| Compound | Symmetry | Case | Theory | Remark | Result |
|---|---|---|---|---|---|
| NaTlF4 | P4/mmm | - | r2SCAN meta-GGA | - | energy above the ground-state hull 0.0 meV atom⁻¹; E$_{coh}$ per atom 3.49 eV atom⁻¹; density 6.51 g/cc; formation energy E$_f$ calculated with spin–orbit coupling (SOC) -2.353 eV atom⁻¹ |
| Cs$_4$RbReO$_6$ | C2/m, No. 12 | - | HSE06 hybrid DFT | - | calculated smallest valence-to-conduction band separation at the same k-point 3.63 eV; calculated E$_g$^SOC 3.52 eV; calculated lowest direct bandgap including spin-orbit interaction 3.60 eV |
| FeNiRhCu | F-43m, No. 216 | - | r2SCAN meta-GGA | - | d ln M/d ln V 0.40; K 204 GPa |
| Y3Cu2Au4 | C2/m | - | r2SCAN meta-GGA | - | calculated E$_g$ 0.00 eV |
| Heusler Ru2TiGa | Fm-3m | - | r2SCAN meta-GGA | - | 4p orbital population per Ga atom (occupied states) 2.3; centroid of the occupied Ga 4p PDOS (E$_F$ = 0) -3.19 eV |
| V4Mn5Al | P4/mmm | - | r²SCAN + spin-orbit coupling | - | spin part of the magnetisation 0.40 T |
| MgZnSe$_2$ | P3m1, No. 156 | Se interstitial ($\mathrm{Se_{i}}$) | HSE06 hybrid DFT | - | (2+/+) defect level above the top of the valence band 0.43 eV; (2+/+) defect level below the bottom of the conduction band 2.35 eV; (+/0) defect level above the top of the valence band 0.53 eV; (+/0) defect level below the bottom of the conduction band 2.24 eV; (0/2-) defect level above the top of the valence band 2.68 eV; (0/2-) defect level below the bottom of the conduction band 0.09 eV |
| RbPuSnCl$_6$ | P312, No. 149 | - | r²SCAN+U | - | energy above the ground-state hull 39 meV atom⁻¹; density 3.40 g/cc |
| BaSrPtO$_3$ | C2/m, No. 12 | - | DFT-LDA | doubtful: it includes the strain energy of another functional's geometry | ΔH$_f$ -2.36 eV atom⁻¹ |
| Fm-3m Li2Se(111) on R-3m NiBr2(0001) | - | - | r²SCAN+rVV10 | - | W$_{sep}$ 0.231 J m⁻²; shortest distance across the interface 2.92 Å; interface dipole Δ -0.345 eV |
| MgCdSe$_2$ | Pna2$_1$, No. 33 | carriers: electrons | a model fitted to full electron-phonon transport (PBEsol, on bands fitted to HSE06's) | - | n-type PF_max (averaged over directions, model fitted to full electron-phonon matrix elements) 4.1 μW/(cm K²) |
| GaAlN2 | Pmc21 | - | r2SCAN meta-GGA | - | principal component of the electric field gradient at the gallium site 1.03 ×10²¹ V/m²; EFG asymmetry parameter η at the Ga site 0.77; absolute value of eQV_zz/h at the gallium nucleus 4.28 MHz; highest NQR transition frequency for Ga 2.34 MHz; principal component of the electric field gradient at the aluminum site 0.33 ×10²¹ V/m²; EFG asymmetry parameter η at the Al site 0.65 |
| WSiO5 | C2/c | - | r2SCAN meta-GGA | - | shortest Si–O distance 1.61 Å; shortest W–O distance 1.90 Å |
| KMgP | P4/nmm, No. 129 | T = 300 K | r2SCAN meta-GGA | - | percentage ratio of third-order to harmonic forces under classical thermal sampling 18; percentage share of four-phonon interactions in the scattering of heat-conducting phonons 9; tunnelling contribution as a percentage of thermal conductivity 2 |
| Mn$_2$FeAs$_2$ | Ibam, No. 72 | - | r2SCAN meta-GGA | - | ω$_p$ 1.76 eV; rms band velocity at the Fermi level 3.09 ×10⁵ m/s; figure of merit ρ$_{0λ}$ 56.0 ×10⁻¹⁶ Ω m²; minimum plasma frequency 1.45 eV; ω$_p$,max 2.18 eV; resistivity scaling figure of merit ρλ for the best axis 46.6 ×10⁻¹⁶ Ω m² |
| Ca2Pd3Ge | R-3m | - | r2SCAN meta-GGA | - | volume-specific absorption cross-section σ$_{abs}$/V of a small sphere in H₂O (400–700 nm) 26 μm²/μm³; volume-specific absorption cross-section σ$_{abs}$/V of a small sphere in H₂O (700–1350 nm) 5.1 μm²/μm³ |